Simulation summary

Within DFT (r2SCAN), the (001) surface plane of CoIn5Y (space group P4/mmm) (terminated by 2 In, with Co beneath) is found to have an E_vac − E_F of 4.02 eV.